## rock-salt NbN(100)/cubic Mg2Si(111) stack
r2SCAN+rVV10 results
closest atomic contact across the interface: 2.10 Å
interfacial dipole: 0.324 eV

## tetragonal Mn2Au(110)/α-GaGeTe(0001) stack
r2SCAN+rVV10 results
closest atomic contact across the interface: 2.77 Å
interfacial dipole: 0.752 eV

## tetragonal MoO2(001)/tetragonal Sr4P2O(001) stack
r2SCAN+rVV10 results
closest atomic contact across the interface: 2.39 Å
interfacial dipole: 1.96 eV

## B2 PrHg(100)/tetragonal NbAs(001) stack
r2SCAN+rVV10 results
closest atomic contact across the interface: 3.08 Å

## cubic V3Sn(100)/hexagonal AlN(10-10) stack
r2SCAN+rVV10 results
closest atomic contact across the interface: 1.98 Å
interfacial dipole: 1.18 eV

## monoclinic NbAs2(20-1)/rhombohedral RbNdSe2(10-11) stack
r2SCAN+rVV10 results
closest atomic contact across the interface: 2.48 Å
interfacial dipole: 1.72 eV

## hexagonal ZrNi3(10-10)/orthorhombic ZnGeN2(100) stack
r2SCAN+rVV10 results
closest atomic contact across the interface: 2.05 Å
interfacial dipole: -1.20 eV

## I4/mmm In(001) on I-42d CuAlS2(110), fit 2
r2SCAN+rVV10 results
closest atomic contact across the interface: 2.68 Å
interfacial dipole: -0.938 eV

## orthorhombic GeS(001)/normal spinel MgIn2S4(100) stack
r2SCAN+rVV10 results
closest atomic contact across the interface: 2.40 Å

## 3C-Ag(111)/hexagonal WS2(0001) stack
r2SCAN+rVV10 results
closest atomic contact across the interface: 2.85 Å
interfacial dipole: 0.333 eV

## tetragonal Zr5Te4(100)/half-Heusler ThNiSn(110) stack
r2SCAN+rVV10 results
closest atomic contact across the interface: 2.51 Å
interfacial dipole: 0.112 eV

## hexagonal Ti(0001)/trigonal CaSb2O6(10-12) stack, fit 3
r2SCAN+rVV10 results
closest atomic contact across the interface: 1.80 Å
interfacial dipole: -0.0188 eV

## tetragonal YB4(001)/triclinic Ca2V2O7(101) stack
r2SCAN+rVV10 results
closest atomic contact across the interface: 1.40 Å
interfacial dipole: -0.373 eV

## tetragonal MoO2(101)/cubic SrCl2(111) stack
r2SCAN+rVV10 results
closest atomic contact across the interface: 2.36 Å
interfacial dipole: -0.473 eV

## orthorhombic Sr3P4(100)/cubic PtP2(100) stack, fit 2
r2SCAN+rVV10 results
closest atomic contact across the interface: 2.15 Å
interfacial dipole: -1.22 eV

## rock-salt NbN(100)/rhombohedral GeSb2Te4(0001) stack
r2SCAN+rVV10 results
closest atomic contact across the interface: 3.08 Å

## antifluorite Rh2P(111)/C-type Lu2Si2O7(110) stack
r2SCAN+rVV10 results
closest atomic contact across the interface: 2.16 Å
interfacial dipole: 0.52 eV

## Fm-3m Rh(100) on I-42m Cu2CdGeTe4(001)
r2SCAN+rVV10 results
closest atomic contact across the interface: 2.55 Å
interfacial dipole: 0.465 eV

## P4/nmm Ba2OTe(001) on P41212 SiO2(001)
r2SCAN+rVV10 results
closest atomic contact across the interface: 2.51 Å
interfacial dipole: -2.86 eV

## F-43m ZnTe(100) on F-43m InAs(100), fit 3
r2SCAN+rVV10 results
minimum atom–atom separation across the interface: 2.42 Å

## CsCl-type TbMg(100)/cubic MnS(100) stack
r2SCAN+rVV10 results
closest atomic contact across the interface: 2.67 Å
interfacial dipole: -0.63 eV

## trigonal SiO2(01-11)/half-Heusler YPtSb(110) stack
r2SCAN+rVV10 results
closest atomic contact across the interface: 2.16 Å

## orthorhombic CaTi2O4(001)/enargite-type Cu3PSe4(110) stack
r2SCAN+rVV10 results
closest atomic contact across the interface: 2.91 Å
interfacial dipole: -2.46 eV

## cubic CdSe(110)/cubic C(110) stack
r2SCAN+rVV10 results
closest atomic contact across the interface: 2.01 Å